Calculated properties

Compound & Symmetry & Functional & Top of the phonon spectrum by r2SCAN [cm⁻¹] & Lowest phonon among the waves that double the cell (negative if imaginary) by r2SCAN [cm⁻¹] & Ratio of the lowest phonon gap's upper edge to its lower (1 if there is no gap) by r2SCAN & Harmonic heat capacity per volume at 298 K by r2SCAN [MJ/(m³·K)] \\
\hline
MnNi$_{2}$ & No. 141 & r²SCAN, harmonic & 312 & 54 & 1 & 3.3 \\